Task: estimate the HSE06 with PBEsol spin-orbit and vibrational shifts result for lithium-doped Cu2O with a dopant concentration of 10^18 cm⁻³, annealed at 400 °C after growth at 1010 °C, an anion share of 1 and a hydrogen partial pressure of 10^−1 bar (remark: hydrogen from H2 or its compound with the anion, whichever gives it the lower chemical potential).
Answer: acceptor ionisation energy 0.145 eV